Calculated properties

Ta₂Hf₂MoZr₃C₄N₄ in C2/m, monoclinic; PET-MAD-S 1.6 (machine-learned potential); cell volume V 376.0 Å³; number of atoms in the cell 32
Sn₂RhSc₈ in Immm, orthorhombic; r²SCAN; cell volume V 490.6 Å³; number of formula units Z 2; volume per atom 22.30 Å³
CoTa2O6 in P42/mnm; r²SCAN; cell volume V (18 atoms) 206.0 Å³
PtSnNbTe₆ in R3, rhombohedral; r2SCAN+rVV10; cell volume V (hexagonal axes) 788.0 Å³; number of formula units Z 3
ScY₄SiTe₅ in C2/m, monoclinic; GGA-PBEsol; cell volume V (22 atoms) 631.3 Å³
Zn₄SeS₃ in P-43m, cubic; PET-OMat-S (machine-learned potential); cell volume V 168.1 Å³; number of formula units Z 1; volume per atom 21.02 Å³
GaPd₅Mg in P4/mmm, tetragonal; r²SCAN; cell volume V 110.5 Å³; number of formula units Z 1
argutite (GeO₂); GGA-PBEsol; cell volume V 56.91 Å³; number of formula units Z 2; volume per atom 9.485 Å³